We ran PBEsol on monoclinic SbTeSe (C2/m) and found that its highest zone-centre vibration of the computed cell is 207.6 cm⁻¹.